Calculated properties

Compound; Space group; Theory; Result
Ba2FeMoO6; P4/mmm; PBEsol; magnetic moment 3.48 μB/formula unit
As3La2NiRh4; P-4m2; PBEsol; net moment 0.53 μB per formula unit